{"compound": "CoCu₃", "space_group": "No. 15", "method": "MACE-MPA-0 (machine-learned potential)", "unit cell volume (16 atoms) [Å³]": 187.6}
{"compound": "YAgSTe", "space_group": "No. 25", "method": "AM05", "conventional cell volume [Å³]": 99.41, "number of formula units Z": 1, "volume per atom [Å³]": 24.85}
{"compound": "InSeO₃F", "space_group": "No. 2", "method": "SevenNet-0 (machine-learned potential)", "unit cell volume [Å³]": 187.2, "number of atoms in the cell": 12, "volume per atom [Å³]": 15.60}
{"compound": "ZrNbF₆", "space_group": "No. 225", "method": "WC", "volume of the unit cell [Å³]": 567.0, "number of formula units Z": 4, "volume per atom [Å³]": 17.72}
{"compound": "InGaAl₂O₆", "space_group": "No. 146", "method": "DFT (PBE)", "volume of the unit cell (hexagonal axes) [Å³]": 300.3, "number of formula units Z": 3}
{"compound": "TaOs₂Zn", "space_group": "No. 225", "method": "r2SCAN meta-GGA", "unit cell volume [Å³]": 237.1, "number of formula units Z": 4}
{"compound": "Fe₃Al₂", "space_group": "No. 43", "method": "MEAM (force field)", "conventional cell volume (40 atoms) [Å³]": 505.1}
{"compound": "MgZn₇S₆Se₂", "space_group": "No. 156", "method": "DFT (PBEsol)", "volume of the conventional unit cell (16 atoms) [Å³]": 326.8}
{"compound": "AgInSb₂", "space_group": "No. 12", "method": "AM05", "unit cell volume [Å³]": 197.4, "number of atoms in the cell": 8}
{"compound": "Cd2HgSTe2", "space_group": "I-4m2", "method": "Stillinger-Weber (force field)", "unit cell volume (Z = 2) [Å³]": 367.5}
{"compound": "Ga₂S₃", "space_group": "No. 164", "method": "r²SCAN+rVV10", "volume of the conventional unit cell [Å³]": 202.8, "number of atoms in the cell": 10}
{"compound": "TaCu₃Zn₂", "space_group": "No. 123", "method": "r2SCAN meta-GGA", "unit-cell volume [Å³]": 79.32, "number of formula units Z": 1}